Computed values

When pilsenite (Bi$_4$Te$_3$) is calculated with r²SCAN+D4, the net moment is 0.00 μB/formula unit. We ran DFT-r2SCAN on magnesium thioaluminate [Cccm] and found that its total magnetic moment is 0.00 μB/formula unit. When La4PdCoO8 [C2/m] is calculated with DFT-HSE06 (remark: another spin order may be lower), the total magnetic moment is 3.00 μB per formula unit. When Au$_2$BrCl$_3$ [P$\bar{1}$] is calculated with r²SCAN+rVV10, the total magnetic moment per formula unit is 0.00 μB. We ran r²SCAN+U on RbCe$_2$O$_4$ [Cmcm] and found that its net moment is 1.00 μB/formula unit. When KPtSi$_2$ [R$\bar{3}$m] is calculated with r²SCAN+rVV10, the total magnetic moment is 0.00 μB per formula unit. When triclinic CuWO4 [P-1] is calculated with vdW-DF3-opt2 (remark: in its own antiferromagnetic order), the total spin moment per formula unit is 0.00 μB. We ran r²SCAN+rVV10 on Fr2Sc4O7 [P21/c] and found that its net moment per formula unit is 0.00 μB. We ran DFT-r2SCAN on CrNi$_2$Ir [Imma] and found that its magnetic moment is 1.39 μB/formula unit. When AlO(OH) [Cmc21] is calculated with r²SCAN+D4, the net magnetic moment is 0.00 μB per formula unit. When CsAsTeO$_6$ [P312] is calculated with DFT-r2SCAN, the net magnetic moment is 0.00 μB/formula unit. When LaAg3SnO5 [P-1] is calculated with r²SCAN+rVV10, the net magnetic moment is 0.00 μB per formula unit. We ran DFT-r2SCAN on VRu$_2$B [P6$_3$/mmc] and found that its magnetic moment per formula unit is 1.5 μB. When Rh3PbGe2 [P-62m] is calculated with DFT-r2SCAN, the total spin moment per formula unit is 0.00 μB. We ran DFT-PBEsol on RuCo$_4$Ni$_3$ [C2/m] (remark: another spin order may be lower) and found that its total spin moment per formula unit is 8.53 μB. We ran DFT-r2SCAN on Cs5KTi2O7 (cesium potassium titanium oxide) [#7] and found that its magnetic moment is 0.00 μB/formula unit. When V$_3$Al [Pm$\bar{3}$n] is calculated with DFT-PBEsol (remark: doubtful; other calculations of this phase find no net moment), the total magnetic moment is 0.55 μB per formula unit. When L10 iron platinum is calculated with HSE03, the magnetic moment is 3.61 μB/formula unit. We ran vdW-DF2 on rhenium hexafluoride [R$\bar{3}$] (remark: another spin order may be lower) and found that its magnetic moment is 0.98 μB per formula unit. When Cs$_3$Eu$_2$I$_2$Br$_5$ [I4/mmm] is calculated with r²SCAN+rVV10, the total spin moment is 14.00 μB per formula unit. When BaHgO2 [R-3m] is calculated with DFT-r2SCAN, the total spin moment is 0.00 μB/formula unit. When NiTaO4 [P2/c] is calculated with r²SCAN+U, the total magnetic moment is 1.00 μB/formula unit. When MnNi$_2$Ge$_3$ [Pnma] is calculated with DFT-r2SCAN, the total spin moment is 0.00 μB per formula unit. When NaBe2(BO3)F2 [P21] is calculated with DFT-r2SCAN, the magnetic moment is 0.00 μB per formula unit.